compound  space group  theory  result
Pt₄PdS₅  No. 66  r2SCAN  unit cell volume (40 atoms) 748.0 Å³
Ti₂SrBaO₆  No. 123  PBEsol  unit cell volume (10 atoms) 122.4 Å³
ordered In₀.₆₂₅Ga₀.₃₇₅Bi  No. 12  r2SCAN  unit cell volume (32 atoms) 925.7 Å³; volume per atom 28.93 Å³
KBaGaO3  C2/m  PBEsol  unit cell volume (Z = 4) 449.5 Å³; volume per atom 18.73 Å³
SnGe2O6  P42/mnm  r2SCAN  unit cell volume 183.4 Å³; number of atoms in the cell 18
AlCa₂GeO₆  No. 225  r²SCAN+rVV10  unit cell volume (40 atoms) 410.8 Å³
YbTe  No. 225  PBE+SOC  unit cell volume 245.9 Å³; number of atoms in the cell 8
SnCd₄As₂Se₃  No. 119  r2SCAN  unit cell volume (Z = 2) 573.0 Å³
Co₁₆Si₁₅As  No. 146  r2SCAN  unit cell volume (hexagonal axes) 1044 Å³; number of atoms in the cell 96
CuNiCo  No. 129  MACE-MPA-0 (machine-learned potential)  unit cell volume 67.61 Å³; number of atoms in the cell 6
Ni₃Mo₃AlTi₅  No. 35  SG4  unit cell volume (Z = 2) 339.6 Å³
PbBi₅O₁₉N₄F  No. 1  optB86b-vdW  unit cell volume 389.4 Å³; number of atoms in the cell 30; volume per atom 12.98 Å³
GaCaSr₂N₃  No. 123  LDA  unit cell volume (7 atoms) 121.3 Å³; volume per atom 17.33 Å³
Pd₅RhFe₄  No. 12  r2SCAN  unit cell volume 278.6 Å³; number of formula units Z 2
Cr₂YSe₄  No. 141  r2SCAN  unit cell volume 623.0 Å³; number of formula units Z 4; volume per atom 22.25 Å³
Li4(PO4)F  I-4  r2SCAN  unit cell volume 192.4 Å³; number of formula units Z 2
Sc₂Mg₂Te₅  No. 8  r²SCAN+rVV10  unit cell volume 4271 Å³; number of atoms in the cell 144
LiAsSe₂  No. 9  r²SCAN+rVV10  unit cell volume (16 atoms) 351.0 Å³; volume per atom 21.94 Å³
NiMoSi  No. 216  PBEsol  unit cell volume 169.9 Å³; number of formula units Z 4; volume per atom 14.16 Å³
TaTi₄N₃  No. 166  r2SCAN  unit cell volume (hexagonal axes) 278.6 Å³; number of atoms in the cell 24
FeTlS₂  No. 119  r2SCAN  unit cell volume (8 atoms) 181.6 Å³
Ga₂InCu₃Te₆  No. 8  BEEF-vdW  unit cell volume (24 atoms) 724.2 Å³; volume per atom 30.18 Å³
Mo3Al2Si4  C2  r2SCAN  unit cell volume 249.7 Å³; number of atoms in the cell 18
RhNbB  No. 189  r2SCAN  unit cell volume (Z = 3) 110.8 Å³